Computed values

r2SCAN meta-GGA gives B10 Pt1 Y2 (space group Pbam) a formation energy relative to the convex hull of 0.0 meV atom⁻¹, a cohesive energy of 6.41 eV atom⁻¹, a density of states at the Fermi level of 0.14 per eV per atom, a bare Sommerfeld coefficient of 4.2 mJ/(mol K²), a crystal density of 5.95 g/cm³ and an E_form (SOC) of -0.572 eV atom⁻¹.